Computed values

Calculations on monoclinic Ca4As2ClBr (No. 10) with HSE12s yield a unit cell volume (8 atoms) of 223.3 Å³ and a volume per atom of 27.91 Å³.
With HSE06 hybrid DFT, we obtain for olivine LiNiPO4 a unit-cell volume of 275.5 Å³ and a number of formula units Z of 4.
Calculations on hexagonal Mg4Nb2O9 (No. 176) with r2SCAN+D3(BJ) yield a volume of the conventional unit cell of 327.4 Å³ and a number of atoms in the cell of 30.
Calculations on orthorhombic Rb2Si3B2O10 (No. 43) with r2SCAN meta-GGA yield a volume of the unit cell of 1771 Å³, a number of formula units Z of 8 and a volume per atom of 13.02 Å³.